Computed values

| crystal | space group | system | method | C$_{V}$(298 K) from r2SCAN harmonic phonons [J/(mol K)] |
|---|---|---|---|---|
| LiScTeSe | P3m1, #156 | - | r²SCAN+rVV10, harmonic, at constant volume | 92.8 |
| LuPdSn intermetallic | P$\bar{6}$2m, #189 | element: Sn | r²SCAN, harmonic, at constant volume | 72.9 |